DFT results

| crystal | space group | case | theory | remark | result |
|---|---|---|---|---|---|
| diamond cubic Si | Fd3̄m, No. 227 | Bi_Si-Se_Si | HSE06 hybrid DFT | - | defect magnetic moment μ in the q = +1 state 0 μ_B; defect magnetic moment μ in the q = 0 state 1 μ_B |
| Si2N2O | Cmc21 | Al on Si's site next to C on N's site | HSE06 hybrid DFT | - | defect magnetic moment μ in the q = 0 state 0 μ_B; defect magnetic moment μ in the q = -1 state 1 μ_B; defect magnetic moment μ in the q = -2 state 0 μ_B |
| monoclinic HfO₂ | P2₁/c, No. 14 | Sr_Hf-W_Hf | HSE06 hybrid DFT | the host may rearrange around Sr_Hf–W_Hf(+2) | defect magnetic moment μ in the q = +2 state 0 μ_B |
| θ-Al₂O₃ | C2/m, No. 12 | Mg_Al-Va_Al | HSE06 hybrid DFT | Mg_Al–v_Al(-3) may not be converged; Mg_Al–v_Al can rearrange into a lower defect | defect magnetic moment μ in the q = -3 state 1 μ_B |
| cubic ZnS | - | Na_Zn-Va_Zn | HSE06 hybrid DFT | Na_Zn–v_Zn can rearrange into a lower defect | defect magnetic moment μ in the q = -1 state 0 μ_B; defect magnetic moment μ in the q = -3 state 0 μ_B |
| cubic Sc₂O₃ | Ia3̄, No. 206 | Al_Sc-Mg_Sc | HSE06 hybrid DFT | - | defect magnetic moment μ in the q = 0 state 1 μ_B; defect magnetic moment μ in the q = -1 state 0 μ_B |
| diamond-cubic Ge | - | point defect B_Ge | HSE06 hybrid DFT | - | defect magnetic moment μ in the q = -1 state 0 μ_B |
| zinc-blende GaAs | - | Be_Ga-Zn_Ga | HSE06 hybrid DFT | - | defect magnetic moment μ in the q = -2 state 0 μ_B |
| CaF2 | Fm-3m | vacancy of Ca next to a vacancy of Ca | HSE06 hybrid DFT | v_Ca–v_Ca(-4) may not be converged | defect magnetic moment μ in the q = -4 state 0 μ_B |
| Cu2O | Pn-3m | N on O's site | HSE06 hybrid DFT | - | defect magnetic moment μ in the q = +1 state 2 μ_B; defect magnetic moment μ in the q = 0 state 1 μ_B; defect magnetic moment μ in the q = -1 state 0 μ_B |
| wurtzite AlN | P6₃mc, No. 186 | Mg_Al-Sc_Al | HSE06 hybrid DFT | - | defect magnetic moment μ in the q = 0 state 1 μ_B; defect magnetic moment μ in the q = -1 state 0 μ_B |
| monoclinic ZrO2 | P21/c | N on O's site next to Ta on Zr's site | HSE06 hybrid DFT | N_O–Ta_Zr(+8) may not be converged | defect magnetic moment μ in the q = +8 state 0 μ_B |
| alpha-GaN | - | Al_Ga-Va_N | HSE06 hybrid DFT | - | defect magnetic moment μ in the q = +3 state 0 μ_B; defect magnetic moment μ in the q = +1 state 0 μ_B; defect magnetic moment μ in the q = 0 state 1 μ_B |
| wurtzite ZnO | P63mc | vacancy of Zn next to a vacancy of Zn | HSE06 hybrid DFT | the host may rearrange around v_Zn–v_Zn(0) | defect magnetic moment μ in the q = 0 state 2 μ_B |
| HfZrO4 | Pc | Sc on Hf's site next to W on Hf's site, an ordered alloy | HSE06 hybrid DFT | - | defect magnetic moment μ in the q = +2 state 1 μ_B; defect magnetic moment μ in the q = +1 state 0 μ_B; defect magnetic moment μ in the q = 0 state 1 μ_B; defect magnetic moment μ in the q = -1 state 2 μ_B; defect magnetic moment μ in the q = -2 state 3 μ_B |
| anatase TiO2 | I41/amd | vacancy of Ti next to interstitial H | HSE06 hybrid DFT | - | defect magnetic moment μ in the q = -3 state 0 μ_B |
| cubic In₂O₃ | - | C_O-Ga_In | HSE06 hybrid DFT | - | defect magnetic moment μ in the q = +4 state 0 μ_B; defect magnetic moment μ in the q = +3 state 1 μ_B; defect magnetic moment μ in the q = +2 state 0 μ_B |
| beta-Ga₂O₃ | C2/m, No. 12 | Ti_Ga-Va_O | HSE06 hybrid DFT | - | defect magnetic moment μ in the q = +3 state 0 μ_B; defect magnetic moment μ in the q = +1 state 0 μ_B; defect magnetic moment μ in the q = 0 state 1 μ_B |